Computed values

r2SCAN+rVV10 gives Ce2SrSe4 [I-42d, No. 122] a ΔE_hull of 0.0 meV atom⁻¹, a cohesive energy E_c of 5.34 eV atom⁻¹ and a ρ of 6.12 g/cc. r2SCAN meta-GGA predicts that RuSrLiF6 [P312, No. 149] has a ΔE_hull of 43 meV atom⁻¹, a cohesive energy E_c of 4.60 eV atom⁻¹ and a ρ of 4.07 g/cc.